Simulation summary

According to PBEsol+DMFT, hexagonal LaScMn6Rh6P8 [P-6m2] has an electronic heat capacity coefficient γ of 83.64 mJ/(mol K²).

At the r2SCAN level, tetragonal Hf2CoCu [P4/mmm] shows an energy above hull of 49 meV/atom, a cohesive energy of 5.58 eV/atom, a states at Fermi level of 0.61 per eV per atom, an unenhanced Sommerfeld coefficient of 5.76 mJ/(mol K²), a density of 12.18 g/cm³ and a formation energy with spin-orbit coupling of -0.252 eV/atom.